Calculated properties

[r²SCAN] WPdCo (space group Cmcm): wavenumber of the lowest-lying optical phonon at the Brillouin zone centre (negative if imaginary) = 87.56 cm-1
[r²SCAN] strontium oxide (SrO2) (space group C2/c), under biaxial strain of -1.5% in the (001) plane: wavenumber of the lowest-lying optical phonon at the Brillouin zone centre (negative if imaginary) = 107.4 cm-1, average lattice thermal conductivity at 300 K = 3.721 W/mK, average κL at 300 K (isotopically pure) = 3.726 W/mK
[PET-OMAD-S (machine-learned potential)] strontium lead telluride (SrPb5Te6) (space group C2/m), P = 1.5 GPa: wavenumber of the lowest-lying optical phonon at the Brillouin zone centre (negative if imaginary) = 27.78 cm-1
[r²SCAN] platinum germanide (PtGe2) (space group Pnnm), +2.4% uniaxial deformation along [001]: wavenumber of the lowest-lying optical phonon at the Brillouin zone centre (negative if imaginary) = 80.74 cm-1
[PET-OMat-S+D3(BJ) (machine-learned potential)] β-GaSe, ε_biax = +2% in the (10-10) plane, all other strains zero: wavenumber of the lowest-lying optical phonon at the Brillouin zone centre (negative if imaginary) = 14.55 cm-1
[GGA-PBEsol] calcium iron silver oxide (Ca2FeAgO6) (space group R-3), keeping the Sr2FeAgO6 lattice: wavenumber of the lowest-lying optical phonon at the Brillouin zone centre (negative if imaginary) = 62.72 cm-1
[GGA-PBEsol] Ge3Si3C2 (space group Pmm2), at 6 GPa: wavenumber of the lowest-lying optical phonon at the Brillouin zone centre (negative if imaginary) = 72.15 cm-1
[r²SCAN] intermetallic CuSnBi (space group P63mc), P = 4 GPa: wavenumber of the lowest-lying optical phonon at the Brillouin zone centre (negative if imaginary) = 37.06 cm-1
[GGA-PBEsol] SnSi3 (space group P-4m2), at 1 GPa: wavenumber of the lowest-lying optical phonon at the Brillouin zone centre (negative if imaginary) = 85.51 cm-1, average lattice thermal conductivity at 300 K = 48.97 W/mK, lattice thermal conductivity perpendicular to the c axis at 300 K = 54.08 W/mK, lattice thermal conductivity parallel to c (300 K) = 38.76 W/mK, average κL at 300 K (isotopically pure) = 54.75 W/mK
[PET-OMat-S (machine-learned potential)] intermetallic CoCu2 (space group P-62m): wavenumber of the lowest-lying optical phonon at the Brillouin zone centre (negative if imaginary) = -40.43 cm-1
[HSE] Heusler MnFe2Si, +1.5% uniaxial deformation along [001] (remark: doubtful): wavenumber of the lowest-lying optical phonon at the Brillouin zone centre (negative if imaginary) = -408.1 cm-1
[GGA-PBEsol] AlGaSe5 (space group I-4), at 1.5 GPa: wavenumber of the lowest-lying optical phonon at the Brillouin zone centre (negative if imaginary) = 86.02 cm-1, ⟨ε∞⟩ = 11.71, directionally averaged long-wavelength refractive index = 3.423, birefringence (ne − no) = -0.790
[PET-MAD-S 1.6 (machine-learned potential)] Ag2HfZn3 (space group P4/mmm) (remark: doubtful: it relaxed to a cell whose proportions differ from the given one's by over 8%): wavenumber of the lowest-lying optical phonon at the Brillouin zone centre (negative if imaginary) = 75.81 cm-1
[HSE] gallium tantalum oxide (GaTaO4) (space group Cmmm): wavenumber of the lowest-lying optical phonon at the Brillouin zone centre (negative if imaginary) = 94.52 cm-1
[MACE-MPA-0 (machine-learned potential)] gold copper oxide (AuCuO) (space group Cmcm) (remark: doubtful: it relaxed to a cell whose proportions differ from the given one's by over 8%): wavenumber of the lowest-lying optical phonon at the Brillouin zone centre (negative if imaginary) = 11.85 cm-1
[r²SCAN] NaRuF6 (space group R-3): wavenumber of the lowest-lying optical phonon at the Brillouin zone centre (negative if imaginary) = 82.32 cm-1